Computed values

| Crystal | Symmetry | Theory | Average electron effective mass [m₀] |
|---|---|---|---|
| Na2MnThSe4 | P2/m | r2SCAN+rVV10 | 0.85 |